DFT results

DFT-PBEsol gives In3As2Sb [Pmn21] (remark: metallic, and in good metals electrons carry most of the heat; the lattice part leaves out scattering by electrons, so may be too high) a wavenumber of the lowest-lying optical phonon at the Brillouin zone centre (negative if imaginary) of 33.26 cm^-1, a lattice thermal conductivity at 300 K, averaged over x, y and z of 9.345 W/(m K) and an average lattice thermal conductivity of the isotopically pure crystal at 300 K of 9.363 W/(m K). DFT-r2SCAN gives TiTaNi2Al4 [Pmm2] (uniaxially strained by -2% along [001]) a unit-cell parameter a of 2.929 angstrom, a lattice parameter b of 4.362 angstrom, a c-axis lattice parameter of 8.893 angstrom, a D_calc of 6.637 g/cc, a mean NN distance of 2.534 angstrom and a min. Ni–1NN distance of 2.420 angstrom. DFT-r2SCAN predicts that La2CuSbS5 [Ima2] has a compression modulus of 65 GPa. DFT-PBEsol predicts that W2Pd4CdAu [R-3m] (m/n superlattice, m = 1, n = 1) has a cell volume per atom of 15.5 Å^3/atom. DFT-r2SCAN gives AgAu5Sn4Sb4 [P-1] (pressurized to 4 GPa) a largest Sb–ligand distance in the first coordination shell of 3.063 angstrom and a relative volume change of -4.954 %. DFT (LDA) predicts that SiSeSF5 [Cm] (remark: doubtful: it includes the strain energy of another functional's geometry) has a mixing energy relative to SiSe2F5 and SiS2F5 in the C2/m structure of -6.172 meV atom⁻¹. DFT-HSE06 predicts that the (001) surface plane of MgP4 (magnesium tetraphosphide) [P21/c] (a half layer of Mg termination above P, from the bulk band edges) has a surface ionization potential (IP) of 4.95 eV. r2SCAN+rVV10 gives Ag2InGaSe4 [I-4] a formation energy of -0.50 eV/atom. HSE06+SOC predicts that p-type conduction in VN (vanadium mononitride) [I41md] has a peak relaxation-time-normalized power factor at 300 K of 6.7 ×10¹⁰ W/(m K² s), a peak relaxation-time-normalized power factor at 600 K of 20 ×10¹⁰ W/(m K² s) and a peak relaxation-time-normalized power factor at 900 K of 36 ×10¹⁰ W/(m K² s). DFT-r2SCAN predicts that NaYCu2P2 [P-3m1] has a CIELAB lightness L* of 73, a redness (a*) of -4, a CIELAB b* (+ yellow, − blue) of 15 and a CIELAB chroma C* of 15. r2SCAN+rVV10 predicts that BaGa4Te7 [Pmn21] has a mean Bader basin volume V_Bader of Ba of 32.4 Å^3, a mean Bader basin volume V_Bader of Ga of 17.5 Å^3 and a mean Bader basin volume V_Bader of Te of 41.6 Å^3. r2SCAN+U predicts that a random substitutional alloy of Cu0.917Ni0.083Nb2O6 [Pbcn] has a cell volume per atom of 11.4 Å^3/atom. DFT-r2SCAN gives Ba3Zn2Ga4 [C2/m] a modulus of elasticity in shear of 21.5 GPa, a Young's modulus of 54.2 GPa, a negative ratio of transverse to axial strain of 0.26, a D_calc of 5.51 g/cc, a bulk modulus of 38.0 GPa and a universal elastic anisotropy index of 0.71. DFT-r2SCAN predicts that FeCo2NiN [P4/mmm] has a nitrogen 2p occupation number per atom of 4.4 and a centroid of the occupied N 2p PDOS (E_F = 0) of -7.18 eV. r2SCAN+U+rVV10 gives NiMn2I6 [C2/m] a hole mass along the b-axis of 0.81 m0, a hole effective mass at 6° from the a* axis of 1.5 m0 and a hole effective mass at 6 degrees from the crystallographic c direction of 1.9 m0. r2SCAN with HSE06 band edges predicts that lanthanum replacing strontium (LaSr) in Sr4RhTaO8 [Cmmm] (4i site at (0, 0.35, 0)) has a (+/0) CTL above the VBM of 2.97 eV, a donor ionization energy (+/0) of 0.53 eV, an acceptor ionization energy (0/-) of 3.02 eV and a (0/-) CTL below the CBM of 0.48 eV. r2SCAN+rVV10 predicts that Pm-3m ScAl3(110) on P-4m2 InGaAs2(112) [zincblende (110)] (remark: this method failed a lab check: work of separation) has a work per unit area to separate the interface into two free surfaces of 1.65 J m-2. r2SCAN with HSE06 band edges gives a uranium vacancy defect (VU) in PbUO4 (lead uranate) [Pbcm] an unpaired-electron count n_unp at a net charge of -1 of 1, an unpaired-electron count n_unp at a net charge of -2 of 0.00, an unpaired-electron count n_unp at a net charge of -4 of 0.00 and an unpaired-electron count n_unp at a net charge of -6 of 0.00. r2SCANh predicts that Cs3Hf3Ge3TaO16 [R3m] (remark: without LO-TO splitting) has a highest phonon wavenumber at q = 0 (without LO–TO splitting) of 892 cm^-1. DFT-r2SCAN predicts that Y3ScGa2 [Ibam] has a compression modulus of 60 GPa. PBEsol+DMFT gives HfFeCo4 [F-43m] a largest persistent d-electron local moment in the paramagnet of 2.526 μ_B and a largest instantaneous d-shell moment m_inst of 2.746 μ_B. GFN1-xTB (tight binding) gives rhombohedral bismuth triselenide (+1% axial strain along [11-20] at fixed cross-section) an E_strain of 0.636 meV atom⁻¹ and a uniaxial tensile stress (negative in compression) of 0.781 GPa. DFT-r2SCAN gives Cu2GaAl3 [P-4m2] a shortest Cu–Al distance of 2.48 angstrom and a shortest Cu–Ga distance of 2.49 angstrom. r2SCAN+rVV10 with HSE06 band edges predicts that monoclinic Ta2O5(110) with a rhombohedral NaYS2(0001) overlayer has a hole barrier from the film into the substrate of 1.61 eV and an electron barrier from the substrate into the film of 0.103 eV.